Computed values

With DFT (LDA), we obtain for La substituting for Sr in SrMg11Pt (C2/m) (1 in 4) (remark: doubtful: it includes the strain energy of another functional's geometry) a ΔE_sub of -0.2 eV.
With r2SCAN with HSE06's shift, we obtain for amorphous SnGeSe (atomic ratio Sn:Ge:Se = 10:18:72) (remark: a learned potential made the glass; this method failed a lab check: Tauc gap, between like materials) a calculated Tauc bandgap Eg of 1.486 eV.
Calculations on CB electrons in Al2 La6 S14 Si1 (P3) with r2SCAN+SOC yield a Seebeck coefficient α for a doping density of 1e+18/cm³ at 300 K of -544 μV K⁻¹, a Seebeck coefficient α for a doping density of 1e+19/cm³ at 300 K of -347 μV K⁻¹, a Seebeck coefficient α for a doping density of 1e+20/cm³ at 300 K of -162 μV K⁻¹ and a Seebeck coefficient α for a doping density of 1e+21/cm³ at 300 K of -22 μV K⁻¹.
With DFT (r2SCAN), we obtain for RbTa(PO4)2 (C2/m) an elastic modulus c11 of 68.5 GPa, an elastic modulus c12 of 38.3 GPa, an elastic modulus c13 of 7.0 GPa, an elastic modulus c22 of 156 GPa, an elastic modulus c23 of 16.7 GPa and an elastic modulus c33 of 33.1 GPa.